Na3PdH5 (P4/mbm, #127); r²SCAN; energy above hull (E_hull) 18 meV atom⁻¹; cohesive energy of the solid 2.40 eV per atom; mass per unit volume 2.74 g/cm3
LaZr2Ga2 (Fmmm, #69); PBEsol; volume 23 A^3/atom
Na3BaSr2Sb3 (Amm2), at 300 K; r2SCAN+rVV10; phonon frequency below which 50% of the heat is carried for a grain size of 100 nm 50 cm⁻¹; phonon frequency below which 90% of the heat is carried for a grain size of 100 nm 93 cm⁻¹
SmBiO3 (C2/m, #12); r2SCAN shifted to the HSE06 gap (remark: 4f levels left out); photon energy hν at the 1 per micron onset of direct absorption 3.60 eV; calculated optical absorption onset relative to Eg 0.19 eV; photon energy hν at the 10 per micron onset of direct absorption 4.49 eV; α at 589 nm (direct transitions only) 0.00 per μm
LiTmSiO4 (Pnma, #62); r²SCAN; F_vib including zero-point energy at 50 K 78 meV atom⁻¹; F_vib including zero-point energy at 100 K 77 meV atom⁻¹; F_vib including zero-point energy at 200 K 68 meV atom⁻¹; F_vib including zero-point energy at 298 K 53 meV atom⁻¹; F_vib including zero-point energy at 600 K -27 meV atom⁻¹; F_vib including zero-point energy at 1000 K -187 meV atom⁻¹
Co3InSnS2 (R-3m, #166); r²SCAN; principal EFG component Vzz at the Co site 2.91 ×10²¹ V/m²; ηQ(Co) 0.15; magnitude of e²qQ/h at the Co site 29.5 MHz; frequency of the uppermost Co NQR line 6.31 MHz; principal EFG component Vzz at the In site 25.0 ×10²¹ V/m²; ηQ(In) 0.00
YAl3C3 (P63/mmc, #194), electrons; HSE06+SOC; S (900 K, doping 1e+18 cm⁻³) -232 uV/K; S (900 K, doping 1e+19 cm⁻³) -400 uV/K; S (900 K, doping 1e+20 cm⁻³) -232 uV/K; S (900 K, doping 1e+21 cm⁻³) -84 uV/K
CoMnFeO4 (P4122, #91); r2SCAN+U shifted to the HSE06 gap; calculated optical absorption onset relative to Eg 0.64 eV; photon energy hν at the 10 per micron onset of direct absorption 3.29 eV; α at 589 nm (direct transitions only) 0.079 per μm; ideal solar cell efficiency for a 0.5 μm thick absorber with direct absorption only 11.2 %
barium titanate (Amm2, #38), +1.12% shear strain between [100] and [001]; HSE06; calculated min. direct gap 4.285 eV; vs experimental value: unstrained BaTiO3 (tetragonal, P4mm): smallest direct gap 3.05 eV (single crystal, 298 K, from k^2 extrapolation, optical absorption edge)
FeNi7 (P-6m2); EAM (force field) (remark: without LO-TO splitting); highest-frequency Γ mode without LO–TO splitting 304 cm⁻¹
TiGaAl (P4/nmm, #129); PBEsol+DMFT; calculated electronic band gap 0.0 eV
BaTaNbS6 (P3, #143); r2SCAN+rVV10 and r2SCAN; frequency of the most intense Raman mode 122 cm⁻¹; percentage share of the strongest Raman line in the spectrum's area 23; Raman scattering efficiency S of the strongest mode 6800 ×10⁻⁹ per cm per sr; Raman efficiency (total) 30000 ×10⁻⁹ per cm per sr; average electronic permittivity εel 8.37
Sr4PbO5 (I4); r2SCAN shifted to the HSE06 gap; ordinary index no at 589 nm (E ⊥ c) 2.13; index of refraction along c at a wavelength of 589 nm 2.16
InGa2Al3As4Sb2 (Cm); PBEsol; lowest optical-branch frequency at the BZ center (negative for an imaginary mode) 38.92 cm⁻¹
Mg4ZnCdS6 (C2/m, #12); MACE-MPA-0 (machine-learned potential); lowest optical-branch frequency at the BZ center (negative for an imaginary mode) 43.96 cm⁻¹
RuO2(100)/BP(110); r2SCAN+rVV10 (remark: this method failed a lab check: work of separation); work of separation 4.57 J/m²
Co2Al (P-3m1), (0001) surface; r²SCAN; vacuum work function 4.2 eV
Nb4Au (Fmmm, #69), -1.2% uniaxial strain along [001]; r²SCAN; volume 18 A^3/atom
CuPd5Te8 (F-43m, #216); r2SCAN+rVV10; volume 25 A^3/atom
FeCo6 (R-3, #148); r²SCAN; shear modulus G 82 GPa; tensile modulus 218 GPa
MoCrNiRu (Pmmm, #47); r²SCAN; mean local plus induced spin moment per Cr atom 1.22 μ_B
CuCdGaS3 (Cm, #8); r²SCAN; elastic modulus c11 125 GPa; elastic modulus c12 43.3 GPa; elastic modulus c13 57.1 GPa; elastic modulus c22 117 GPa; elastic modulus c23 56.4 GPa; elastic modulus c33 114 GPa
Ba2Ca2Mg3Cd (Fmmm, #69), 1 + 1 superlattice; PBEsol+D3(BJ); DOS near EF (about ±0.4 eV) 0.866 states/eV per atom
tungstenite (tungsten disulfide) (P63/mmc, #194), Nb replacing W (Nb_W), in the growth that favours it most; r2SCAN+rVV10 with HSE06 band edges; formation energy in the 0 charge state with the Fermi level at the valence band maximum 0.30 eV; formation energy in the -1 charge state with the Fermi level at the valence band maximum 0.40 eV
dysprosium chloride (Cmcm, #63); r2SCAN+rVV10; shear modulus G 19 GPa; tensile modulus 47 GPa
silica (Ia-3d, #230), +1.5% biaxial strain in the (111) plane; non-SCC DFTB (tight binding); strain energy per atom 3.357 meV atom⁻¹; mean in-plane stress σ∥ (positive = tensile) 2.214 GPa
MgLa2CrO6 (R-3, #148), +1.6% biaxial strain in the (0001) plane, other dimensions held; PBEsol; R(589 nm) 18.98 %; RI at 589 nm 2.530; extinction coefficient k at 589 nm 0.173; RI at 193 nm 2.156; extinction coefficient k at 193 nm 1.076
film of Pb2ZrTiO6(100) [perovskite (110)] on CdSiAs2(110); r2SCAN+rVV10 with HSE06 band edges; valence band offset of Pb2ZrTiO6 with respect to CdSiAs2 -2.16 eV
Mg2Zn16Ga (R3m, #160); r²SCAN; ratio of absorption cross-section to particle volume for a small sphere suspended in water at wavelengths of 400 to 700 nm 5.9 μm²/μm³; ratio of absorption cross-section to particle volume for a small sphere suspended in water at wavelengths of 700 to 1350 nm 2.1 μm²/μm³
Sc4RhCo2Ag (R-3m, #166); PBEsol; DOS near EF (about ±0.2 eV) 0.625 states/eV per atom
LaNi2Si3 (I4/mmm); r²SCAN (remark: metallic, and in good metals electrons carry most of the heat); ratio of bulk modulus to shear modulus 1.77; longitudinal speed of sound 6.09 km s⁻¹; shear wave velocity 3.45 km s⁻¹; mean sound velocity vm 3.84 km s⁻¹; TD 451 K; κL,min 1.1 W/(m·K)
MnNiRh4Ga2 (P4/mmm, #123); r²SCAN; volume scaling exponent of the magnetic moment 0.32; bulk modulus under hydrostatic loading 212 GPa